Computed values

Task: estimate the r2SCAN meta-GGA result for MgHg2Se3 [Imm2].
Answer: conventional cell volume 340.6 Å³ and number of atoms in the cell 12

Q: What does SCAN give for AlB2 [P6/mmm]?
A: The cell volume (3 atoms) is 25.52 Å³.

Task: estimate the PET-OMAD-S (machine-learned potential) result for Mo3W2V2 [C2/m].
Answer: volume of the conventional unit cell 206.8 Å³ and number of formula units Z 2

Q: What does MACE-MPA-0 (machine-learned potential) give for VO2 [I41/amd]?
A: The unit cell volume is 138.6 Å³ and the number of formula units Z is 4.

Q: What does HISS give for YSm2Zn [P4mm]?
A: The conventional cell volume is 140.1 Å³ and the number of atoms in the cell is 4.

Task: estimate the HISS+SOC result for Ag2ThSr2S5 [C2/m].
Answer: volume of the conventional unit cell 487.8 Å³ and number of formula units Z 2

Task: estimate the r2SCAN meta-GGA result for Al6InAg24GdF48 [P1].
Answer: unit cell volume (Z = 1) 1060 Å³ and volume per atom 13.25 Å³

Q: What does HISS give for Pt2PdMnO6 [Cmmm] (remark: not the ground state)?
A: The conventional cell volume is 221.7 Å³ and the number of atoms in the cell is 20.